DFT results

[r²SCAN] CoIr5 (Cmmm, No. 65): elastic constant C11 = 548 GPa, elastic constant C12 = 226 GPa, elastic constant C13 = 235 GPa, elastic constant C22 = 548 GPa, elastic constant C23 = 234 GPa, elastic constant C33 = 542 GPa
[HSE06] NbS2 (niobium(IV) sulfide) (P1, No. 1): magnitude of the largest Nb magnetic moment within atomic spheres = 0.51 μB
[r²SCAN] Cu3NbSe3S (R3m, No. 160): bulk modulus = 40 GPa
[HSE06] Ruddlesden-Popper Ba2ZrO4, oxygen-site chlorine (Cl_O), atomic position 4e: 0, 0, 0.16 (remark: further charges may be stable): (+1/0) level relative to the valence band maximum = 4.60 eV, (+1/0) level's depth below the conduction band minimum = 0.00 eV
[r2SCAN+rVV10] MgSnAs2 (Pna21): mass per unit volume = 4.44 g/cm³, formation energy ΔEcp relative to the most competing phases = -20 meV atom⁻¹, cohesive energy = 3.25 eV/atom
[r²SCAN] Ca3Mg2In3 (Immm, No. 71): N_3d(EF) of Ca in states/(eV·Ca atom) = 0.34, N_5s(EF) of In in states/(eV·In atom) = 0.045, N_5p(EF) of In in states/(eV·In atom) = 0.45
[r²SCAN] CuCo4FeSe8 (F-43m, No. 216): cell volume per atom = 17.9 Å^3/atom
[r2SCAN+rVV10] RbHgRuBr6 (P312, No. 149): ΔE to next VB (same spin) = 0.04 eV
[PBEsol] Ir3Ni (P4/mmm), Pt substituting for Ni, 1 in 8: substitution energy E_sub = 0.27 eV
[r2SCAN+rVV10] PbFCl-type LaSF (001)/tetragonal GeO2 (100) stack: work of separation = 0.26 J m⁻², shortest interatomic distance across the interface = 3.11 Å, interface dipole (ID) = -0.17 eV
[r2SCAN+U] Ca2YMoO6 (P21/c): effective mass of holes at 15° to the c-axis = 1.8 m_e, b-axis hole effective mass = 2.0 m_e, hole effective mass mh* at 15° from the (100) normal = 5.2 m_e
[r2SCAN+U+rVV10 and HSE06] C3H3MnNaO6 (P213, No. 198) (remark: signs depend on the cell's orientation): piezoelectric stress coefficient e14 = 0.09 C m⁻²
[r²SCAN] amorphous Zr73Co27 (remark: a learned potential made the glass): harmonic lattice specific heat CV at 500 K = 0.297 J/(g K), harmonic lattice specific heat CV at 600 K = 0.298 J/(g K)
[r2SCAN+D3] amorphous Ge37Te63 (remark: a learned potential made the glass): formation energy = 0.050 eV/atom
[r2SCAN with HSE06's shift] amorphous (HfO2)0.61(BaO)0.27(WO3)0.12 (remark: a learned potential made the glass): calculated Tauc gap = 4.529 eV, n(633 nm) = 1.944
[HSE06] SrZn2As2 (P-3m1, No. 164): calculated electronic band gap = 1.15 eV